r2SCAN meta-GGA gives AlInBaTe<sub>4</sub> (space group P4/nbm) a unit cell volume (14 atoms) of 535.0 Å³ and a volume per atom of 38.21 Å³.
DFT (PBEsol) predicts that Mg4Sb2Se (space group P4/mmm) has a unit cell volume of 185.1 Å³, a number of formula units Z of 1 and a volume per atom of 26.44 Å³.
PET-OMAD-S (machine-learned potential) gives Cd<sub>3</sub>ZnRhSc (space group R3m) a volume of the conventional unit cell (hexagonal axes, Z = 3) of 317.1 Å³ and a volume per atom of 17.62 Å³.
MACE-MPA-0 (machine-learned potential) predicts that CuPd<sub>2</sub>Sc<sub>3</sub> (space group P4/mmm) has a conventional cell volume (Z = 1) of 107.2 Å³.
r2SCAN meta-GGA predicts that InSbS<sub>3</sub>Se (space group P1) has a cell volume V of 178.3 Å³ and a number of formula units Z of 1.
SevenNet-l3i5 (machine-learned potential) predicts that SnHf<sub>3</sub>O<sub>8</sub> (space group P-4m2) has a cell volume of 138.1 Å³, a number of formula units Z of 1 and a volume per atom of 11.51 Å³.
PET-OMat-S (machine-learned potential) predicts that HfTiO4 (space group Pc) has a unit cell volume of 131.5 Å³, a number of atoms in the cell of 12 and a volume per atom of 10.96 Å³.
PW91 predicts that Ag<sub>2</sub>LiGe (space group Fm-3m) has a cell volume V (Z = 4) of 266.7 Å³.
r2SCAN+rVV10 gives Mg3O2(SeO3) (space group P-1) a cell volume (72 atoms) of 751.0 Å³.
DFT-LDA gives Li<sub>2</sub>TeCl<sub>6</sub> (space group P-31c) a cell volume V (18 atoms) of 378.4 Å³.
DFT (PBE) gives tetragonal BaFe2As2 (space group I4/mmm) (remark: doubtful) a volume of the unit cell of 197.7 Å³ and a number of formula units Z of 2.
PET-MAD-S 1.6 (machine-learned potential) predicts that PdKCsBr<sub>4</sub> (space group Pmmm) has a volume of the unit cell of 268.2 Å³ and a number of atoms in the cell of 7.
HSE06 hybrid DFT predicts that TiCrAs<sub>2</sub> (space group P-3m1) has a conventional cell volume (Z = 1) of 68.45 Å³.
r2SCAN+U gives FeCs<sub>3</sub>Br<sub>5</sub> (space group I4/mcm) a cell volume V (36 atoms) of 1446 Å³.
DFT (PBE) predicts that Pt (space group Fm-3m) has a cell volume (4 atoms) of 62.75 Å³.
MS-B86bl predicts that Cu3Au-type Pt<sub>3</sub>Ge has a unit-cell volume (Z = 1) of 59.69 Å³.